Simulation summary

When Rb3GaCr2Cl9 [P-3m1] is calculated with r²SCAN+U+rVV10, the V/N is 24.9 A^3/atom.
When Ir2NiCuAl4 [Cmmm] is calculated with AM05, the V/N is 12.8 A^3/atom.
We ran r2SCAN on Ba4GaO [Cmcm] and found that its V/N is 37.0 A^3/atom.
We ran r2SCAN on ZnInGa5 [P4/mmm] and found that its V/N is 19.4 A^3/atom.